DFT results

trigonal La₂O₃(0001)/tetragonal BaTiO₃(100), fit 2; r²SCAN+rVV10; work per unit area to separate the interface into two free surfaces 1.64 J m-2; minimum atom–atom distance between film and substrate 1.90 angstrom; dipole potential step across the interface -1.18 eV
barium titanium oxide (Ba₃Ti₂O₇) (Fmm2, no. 42), V_Ba[0], 8c site (0, 0.18, 0.0), under Ba-rich conditions; DFT-r2SCAN; E_f (unrelaxed) 9.67 eV; total magnetic moment change ΔM 2 μB
chalcopyrite AgInS₂ (I4̄2d, no. 122), (001)-plane biaxial strain: -4.5%; GAM; theoretical direct band gap 0.960 eV; vs expt.: unstrained AgInS2 (chalcopyrite, I-42d): band gap = 1.9 eV
SrZnO2 (P3121); r²SCAN+D3(BJ) (remark: without LO-TO splitting); top zone-centre optical mode 652 1/cm